Q: What does r2SCAN give for LiCuO2 (C2/m)?
A: The optical dielectric constant calculated with r2SCAN is 6.62.

Q: What does LDA give for TiSiSe (P4/nmm)?
A: The lowest optical phonon frequency at Γ (imaginary shown as negative) is 143.6 cm⁻¹.

Task: estimate the HSE06 result for K$_2$BaMgSb$_2$ (No. 26).
Answer: theoretical smallest valence-to-conduction band separation at the same k-point 1.17 eV and density ρ 3.71 g/cc

Q: What does PBE give for Ta$_2$AsP (No. 187)?
A: The theoretical band-gap energy is 0.00 eV.